DFT results

Compound & Symmetry & Theory & Result \\
\hline
Pt$_{2}$NiGe$_{2}$ & Amm2 & PBE & conventional cell volume (Z = 4) 311.3 Å³ \\
MoAl & Pmma & rVV10 & conventional cell volume 62.26 Å³; number of formula units Z 2; volume per atom 15.56 Å³ \\
V2AlC & R-3m & PET-OMAD-S (machine-learned potential) & conventional cell volume (hexagonal axes) 141.6 Å³; number of atoms in the cell 12 \\
InSbS & Pm & HSE06+D3 & conventional cell volume 188.6 Å³; number of atoms in the cell 6 \\
SiAsS & P-1 & r2SCAN+D3(BJ) & conventional cell volume 138.6 Å³; number of formula units Z 2 \\
NiCu$_{4}$ & I4/mmm & PBEsol & conventional cell volume (Z = 2) 110.8 Å³ \\
KCo2F6 & P312 & r2SCAN+U & conventional cell volume (Z = 1) 138.0 Å³ \\
NaScS$_{2}$ & R3m & PET-MAD-S 1.6 (machine-learned potential) & conventional cell volume (hexagonal axes, Z = 3) 245.9 Å³; volume per atom 20.49 Å³ \\
InAl$_{2}$Cl$_{8}$ & C2/m & r2SCAN+rVV10 & conventional cell volume 605.9 Å³; number of formula units Z 2 \\
Zn2Sn2PBi2Sb & P1 & PBEsol & conventional cell volume 239.3 Å³; number of formula units Z 1 \\
Cs$_{2}$Cu$_{2}$SnS$_{4}$ & Ibam & r2SCAN+rVV10 & conventional cell volume 907.2 Å³; number of formula units Z 4 \\
ZrSnPt$_{3}$Se$_{10}$ & P3m1 & r2SCAN+D3(BJ) & conventional cell volume 342.3 Å³; number of formula units Z 1; volume per atom 22.82 Å³ \\